Simulation summary

crystal & space group & method & result \\
\hline
rhombohedral GeSiSn2 & R3m, No. 160 & PBEsol & volume of the conventional unit cell (hexagonal axes, 12 atoms) 335.5 Å³ \\
monoclinic CLaO & C2/m, No. 12 & r2SCAN & unit cell volume 207.6 Å³; number of formula units Z 4 \\
orthorhombic CaH4Pt & Immm, No. 71 & PBEsol & conventional cell volume (Z = 2) 124.2 Å³ \\
CdC5N4H5Cl3 & P21/c & r2SCAN+rVV10 & unit cell volume 951.8 Å³; number of formula units Z 4 \\
cubic BaO3Ta & Pm-3m, No. 221 & OFR2 & volume of the conventional unit cell 67.83 Å³; number of atoms in the cell 5 \\
orthorhombic Ba8Pt5 & Amm2, No. 38 & r2SCAN+rVV10 & unit-cell volume (26 atoms) 885.8 Å³ \\
TaMoCSi & R3m & PET-MAD-S 1.6 (machine-learned potential) & cell volume V (hexagonal axes) 160.1 Å³; number of formula units Z 3; volume per atom 13.34 Å³ \\
tetragonal BiLu5Pd2 & I4/mcm, No. 140 & r2SCAN+rVV10 & volume of the unit cell 764.8 Å³; number of atoms in the cell 32 \\
Rb2NaGaF6 & Fm-3m & r2SCAN & cell volume V 588.0 Å³; number of atoms in the cell 40 \\
rhombohedral BaNaO14TcTi4V & R3, No. 146 & r2SCAN+U & unit cell volume (hexagonal axes, 66 atoms) 747.8 Å³; volume per atom 11.33 Å³ \\
monoclinic BMnSi & P2_1/m, No. 11 & r2SCAN & unit-cell volume 58.92 Å³; number of formula units Z 2 \\
Ta7WSi16 & P222 & r2SCAN & unit cell volume 346.3 Å³; number of atoms in the cell 24; volume per atom 14.43 Å³ \\
hexagonal CuLuO2 & P6_3/mmc, No. 194 & TM & conventional cell volume 116.9 Å³; number of formula units Z 2; volume per atom 14.61 Å³ \\
La2PtCuC & P4/mmm & r2SCAN & cell volume V (Z = 1) 111.1 Å³; volume per atom 22.23 Å³ \\
orthorhombic AlRuTa2 & Immm, No. 71 & PBEsol & unit cell volume (Z = 2) 125.4 Å³ \\
BaMoS3 & Pm-3m & HSE12 & unit cell volume 107.7 Å³; number of formula units Z 1 \\
orthorhombic AgCuS & Cmcm, No. 63 & PBE+D3(BJ) & unit-cell volume 209.4 Å³; number of formula units Z 4 \\
orthorhombic O5TaV & Pmn2_1, No. 31 & RPBE & unit-cell volume (14 atoms) 191.0 Å³; volume per atom 13.64 Å³ \\
monoclinic Ag2LuSe6Sr2Y & Cm, No. 8 & PBEsol & unit-cell volume 596.3 Å³; number of atoms in the cell 24 \\
tetragonal AlBa2O6Ta & P4/mmm, No. 123 & PBE & cell volume 132.8 Å³; number of atoms in the cell 10; volume per atom 13.28 Å³ \\
tetragonal Au2NdSi2 & I4/mmm, No. 139 & r2SCAN & unit cell volume 190.1 Å³; number of formula units Z 2; volume per atom 19.01 Å³ \\
trigonal CGePb2 & P3m1, No. 156 & MACE-MPA-0 (machine-learned potential) & unit-cell volume 199.7 Å³; number of atoms in the cell 8; volume per atom 24.96 Å³ \\
YCrOTe2 & C2/m & r2SCAN & cell volume V (Z = 4) 432.2 Å³ \\
monoclinic NiSTl & C2/m, No. 12 & r2SCAN & unit cell volume 253.1 Å³; number of atoms in the cell 12; volume per atom 21.09 Å³ \\
Sr2HfTiO6 & I4/m & SevenNet-l3i5 (machine-learned potential) & cell volume 261.6 Å³; number of formula units Z 2 \\
monoclinic Cs3O8Rb & C2, No. 5 & r2SCAN & unit cell volume 517.2 Å³; number of atoms in the cell 24 \\
CuHgInTe3 & C2221 & HSE06+D3 & unit cell volume (Z = 4) 730.1 Å³ \\
orthorhombic LiO2Sm & Pnma, No. 62 & PBE & unit cell volume (Z = 4) 217.4 Å³ \\
SnSi2 & P3m1 & GFN1-xTB (tight binding) & cell volume 302.2 Å³; number of formula units Z 4 \\
tetragonal CuGa3Lu & I4mm, No. 107 & r2SCAN & unit cell volume 170.7 Å³; number of atoms in the cell 10 \\
LiPuBe2H8 & P-3 & r2SCAN & volume of the unit cell (Z = 1) 109.3 Å³ \\
FeP4 & C2221 & r2SCAN & unit cell volume 281.5 Å³; number of formula units Z 4; volume per atom 14.08 Å³ \\